Calculated properties

| Crystal | Symmetry | Method | Remark | ΔE_mix vs. Fm-3m YAs and Fm-3m YBi [meV atom⁻¹] |
|---|---|---|---|---|
| cubic Y4Bi3As | No. 221 | LAK | doubtful: it includes the strain energy of another functional's geometry | 72.52 |